First-principles data

* RhCaSrP (space group Amm2, No. 38): DFT (r2SCAN) PDOS(E_F) of strontium 4d orbitals per eV per atom of Sr 0.13, PDOS(E_F) of calcium 3d orbitals per eV per atom of Ca 0.092, PDOS(E_F) of rhodium 4d orbitals per eV per atom of Rh 0.22, PDOS(E_F) of phosphorus 3p orbitals per eV per atom of P 0.14
* Zn4Cu2Sc (space group I4/mmm, No. 139): DFT (r2SCAN) PDOS(E_F) of scandium 3d orbitals per eV per atom of Sc 0.84, PDOS(E_F) of copper 3d orbitals per eV per atom of Cu 0.090, PDOS(E_F) of zinc 3d orbitals per eV per atom of Zn 0.008
* Mn2Cu3Sr4O4Se4 (space group C222, No. 21): DFT (r2SCAN) PDOS(E_F) of strontium 4d orbitals per eV per atom of Sr 0.006, PDOS(E_F) of copper 3d orbitals per eV per atom of Cu 0.022, PDOS(E_F) of manganese 3d orbitals per eV per atom of Mn 0.26, PDOS(E_F) of oxygen 2p orbitals per eV per atom of O 0.073, PDOS(E_F) of selenium 4p orbitals per eV per atom of Se 0.029
* Ga2Co3Er (space group P6/mmm, No. 191): DFT (r2SCAN) PDOS(E_F) of erbium 5d orbitals per eV per atom of Er 0.34, PDOS(E_F) of cobalt 3d orbitals per eV per atom of Co 0.69, PDOS(E_F) of gallium 4s orbitals per eV per atom of Ga 0.019, PDOS(E_F) of gallium 4p orbitals per eV per atom of Ga 0.23
* Zn5Pd3Y2 (space group C2/c, No. 15): DFT (r2SCAN) PDOS(E_F) of yttrium 4d orbitals per eV per atom of Y 0.81, PDOS(E_F) of palladium 4d orbitals per eV per atom of Pd 0.12, PDOS(E_F) of zinc 3d orbitals per eV per atom of Zn 0.007
* Ir12NiMn3 (space group P4/mmm, No. 123): DFT (r2SCAN) PDOS(E_F) of manganese 3d orbitals per eV per atom of Mn 0.57, PDOS(E_F) of nickel 3d orbitals per eV per atom of Ni 0.57, PDOS(E_F) of iridium 5d orbitals per eV per atom of Ir 0.92
* VCr2S4 (space group Pbam, No. 55): DFT (r2SCAN) PDOS(E_F) of chromium 3d orbitals per eV per atom of Cr 0.32, PDOS(E_F) of vanadium 3d orbitals per eV per atom of V 1.40, PDOS(E_F) of sulfur 3p orbitals per eV per atom of S 0.13
* Zr2Co3Cu4 (space group Fmmm): DFT (r2SCAN) PDOS(E_F) of zirconium 4d orbitals per eV per atom of Zr 0.79, PDOS(E_F) of cobalt 3d orbitals per eV per atom of Co 0.65, PDOS(E_F) of copper 3d orbitals per eV per atom of Cu 0.093
* Mg8Pd2Al (space group C2/m): DFT (r2SCAN) PDOS(E_F) of palladium 4d orbitals per eV per atom of Pd 0.068, PDOS(E_F) of aluminum 3p orbitals per eV per atom of Al 0.52
* Bi2CuPtBa (space group P2_1/m, No. 11): r²SCAN+rVV10 PDOS(E_F) of barium 5d orbitals per eV per atom of Ba 0.29, PDOS(E_F) of platinum 5d orbitals per eV per atom of Pt 0.30, PDOS(E_F) of copper 3d orbitals per eV per atom of Cu 0.12, PDOS(E_F) of bismuth 6s orbitals per eV per atom of Bi 0.027, PDOS(E_F) of bismuth 6p orbitals per eV per atom of Bi 0.45
* Zn2Ru2P (space group P4/mbm, No. 127): DFT (r2SCAN) PDOS(E_F) of ruthenium 4d orbitals per eV per atom of Ru 0.51, PDOS(E_F) of zinc 3d orbitals per eV per atom of Zn 0.010, PDOS(E_F) of phosphorus 3p orbitals per eV per atom of P 0.22
* Sc2Mg2Cu3 (space group R-3m): DFT (r2SCAN) PDOS(E_F) of scandium 3d orbitals per eV per atom of Sc 0.84, PDOS(E_F) of copper 3d orbitals per eV per atom of Cu 0.079
* Cr2Mo (space group Fd-3m, No. 227): DFT (r2SCAN) PDOS(E_F) of molybdenum 4d orbitals per eV per atom of Mo 1.63, PDOS(E_F) of chromium 3d orbitals per eV per atom of Cr 1.14
* Zn3AuPdRhZr3 (space group P-6, No. 174): DFT (r2SCAN) PDOS(E_F) of zirconium 4d orbitals per eV per atom of Zr 0.87, PDOS(E_F) of rhodium 4d orbitals per eV per atom of Rh 0.20, PDOS(E_F) of palladium 4d orbitals per eV per atom of Pd 0.13, PDOS(E_F) of gold 5d orbitals per eV per atom of Au 0.064, PDOS(E_F) of zinc 3d orbitals per eV per atom of Zn 0.008
* Mn4CrS8 (space group R-3m): DFT (r2SCAN) PDOS(E_F) of manganese 3d orbitals per eV per atom of Mn 0.34, PDOS(E_F) of chromium 3d orbitals per eV per atom of Cr 0.21, PDOS(E_F) of sulfur 3p orbitals per eV per atom of S 0.27
* In3CoTi4 (space group P4/mmm, No. 123): DFT (r2SCAN) PDOS(E_F) of titanium 3d orbitals per eV per atom of Ti 1.20, PDOS(E_F) of cobalt 3d orbitals per eV per atom of Co 0.35, PDOS(E_F) of indium 5s orbitals per eV per atom of In 0.011, PDOS(E_F) of indium 5p orbitals per eV per atom of In 0.13